DFT results

## LiNbIrGa in F-43m, #216
BEEF-vdW results
cell volume (16 atoms): 234.7 Å³
volume per atom: 14.67 Å³

## PbVNAs in P3m1, #156
PET-OMat-S (machine-learned potential) results
conventional cell volume (4 atoms): 76.11 Å³

## Na2Ni(PO4)F in P2_1/c, #14
r²SCAN+U results
unit cell volume: 822.2 Å³
number of atoms in the cell: 72
volume per atom: 11.42 Å³

## Sc2InN3 in P21/m
LDA results
conventional cell volume: 136.9 Å³
number of formula units Z: 2
volume per atom: 11.41 Å³

## BaSb2Bi in C2/m
PET-OMat-S (machine-learned potential) results
conventional cell volume: 604.8 Å³
number of atoms in the cell: 16

## VMo2Si3C6 in P3m1, #156
mBEEF results
cell volume: 134.1 Å³
number of formula units Z: 1
volume per atom: 11.18 Å³

## Ti3WZn2 in P4/mmm
r²SCAN results
unit-cell volume (Z = 1): 94.14 Å³
volume per atom: 15.69 Å³

## Sc2Cu9Ga in P4/mmm
PBEsol results
volume of the conventional unit cell: 158.9 Å³
number of formula units Z: 1
volume per atom: 13.24 Å³

## Ba4PbO5 in I4
r²SCAN results
conventional cell volume: 412.8 Å³
number of formula units Z: 2

## CaTi2SnO6 in Pmc21
r²SCAN results
cell volume: 238.8 Å³
number of formula units Z: 2

## Mg8NiRh12CuAs12 in Pm-3m, #221
r²SCAN results
unit cell volume: 532.4 Å³
number of formula units Z: 1

## B1 PbSe
SevenNet-0 (machine-learned potential) results
unit cell volume: 241.0 Å³
number of atoms in the cell: 8